When Sc2Zr3Ru2 [C2/m] is calculated with r2SCAN, the wavelength at the reflectance minimum is 520 nm and the reflectance at the dip minimum is 50 %.
When Ba₂Pd₄InAs₃ [P4̄m2] is calculated with r2SCAN, the wavelength at the reflectance minimum is 470 nm and the reflectance at the dip minimum is 24 %.
When CaAgSn2 [Cmcm] is calculated with r2SCAN, the wavelength at the reflectance minimum is 520 nm and the reflectance at the dip minimum is 50 %.
We ran r²SCAN+rVV10 on Ba₃RhBi [Pm3̄m] and found that its wavelength at the reflectance minimum is 410 nm and its reflectance at the dip minimum is 38 %.
When Ti3PtC [Imma] is calculated with r2SCAN, the wavelength at the reflectance minimum is 520 nm and the reflectance at the dip minimum is 43 %.
When ScCu₂Zn₂ [I4/mmm] is calculated with r2SCAN, the wavelength at the reflectance minimum is 450 nm and the reflectance at the dip minimum is 46 %.
We ran r2SCAN on Sr2Pd2ZnAl [Ibam] and found that its wavelength at the reflectance minimum is 410 nm and its reflectance at the dip minimum is 42 %.
We ran r2SCAN on Y₂ZrN₃ [I4/mmm] and found that its wavelength at the reflectance minimum is 600 nm and its reflectance at the dip minimum is 2 %.